Compound, Space group, Case, Theory, Volume in LDA [Å³ per atom], Formation energy in LDA [eV per atom]
HgWS2, No. 187, compare: mixture, DFT-LDA, 18.72, -0.687